DFT results

Task: estimate the DFT-r2SCAN result for LiScPb in F-43m.
Answer: cell volume 307.3 Å³ and number of formula units Z 4